DFT results

At the r²SCAN+rVV10 level, At3IN4Zr4 (space group #42) (remark: doubtful: it includes the strain energy of another functional's geometry) shows an alloy formation enthalpy from the Pmmn parent compounds ZrNAt and ZrNI of -0.112 meV/atom. According to DD-r²SCANH with spin-orbit coupling, LiPaUO6 (space group C2/m) has a calculated band gap Eg of 3.32 eV. According to DFT-r2SCAN, zirconium monogermanide (space group #63) has a bulk modulus of 131 GPa. At the DFT-r2SCAN level, spinel CuIr2S4 (remark: metallic, and in good metals electrons carry most of the heat) shows an electronic part of the thermal conductivity at 300 K derived from the electrical resistivity via the W–F law of 5.1 W/m-K, a Pugh's ductility index (B/G) of 2.48, a speed of longitudinal sound waves of 4.90 km s⁻¹, a vt of 2.51 km s⁻¹, a Debye velocity of 2.81 km s⁻¹, a θ_Debye of 325 K and a lower limit of lattice thermal conductivity of 0.83 W/m-K. According to r²SCAN shifted to the HSE06 gap, K2CuP4O12 (space group Cc) has a n∞ of 1.54, a high-frequency dielectric constant of 2.37, a refractive index at 589 nm of 1.55, a long-wavelength refractive-index anisotropy of 0.038, a 589 nm birefringence of 0.042 and a Vd of 79. According to r²SCAN+D3(BJ), HfMoS3Te (space group #156) (P = 2 GPa) has a volume change of -4.324 %. At the DFT-r2SCAN level, β-K2SO4-type thallium selenate shows a calculated band gap Eg of 3.80 eV. According to rev-vdW-DF2, a neutral Se-on-Ga antisite (next to 1 Ga and 3 Se) in Ga2SeS (space group R3m) (28-atom cell) has a net spin magnetisation per cell of 1.071 Bohr magnetons and a maximum spin magnetic moment on a single atom of 0.231 Bohr magnetons. At the r²SCAN+rVV10 with HSE06 band edges level, Se on W's site in W7MoSe16 (space group P-6m2) (site 3k at 0.83 0.17 0.5, in the growth that favours it most) shows a defect formation energy of the +1 charge state for EF at the valence band edge of 2.85 eV, a defect formation energy of the 0 charge state for EF at the valence band edge of 2.91 eV, a defect formation energy of the -1 charge state for EF at the valence band edge of 3.72 eV and a defect formation energy of the -2 charge state for EF at the valence band edge of 5.11 eV. According to DFT-r2SCAN, Co2FePdSe6 (space group #146) has a net magnetization of 0.33 μB/atom. At the DFT-HSE06 level, AgPtGaO4 (space group Imma) shows a calculated band gap Eg of 2.16 eV. According to DFT-r2SCAN, Ga2PtY5 (space group #140) has an interband imaginary permittivity ε″ at 0.5 eV of 64, an interband imaginary permittivity ε″ at 0.75 eV of 44, an interband imaginary permittivity ε″ at 1 eV of 33, an interband imaginary permittivity ε″ at 1.25 eV of 28, an interband imaginary permittivity ε″ at 1.5 eV of 26 and an interband imaginary permittivity ε″ at 2 eV of 14.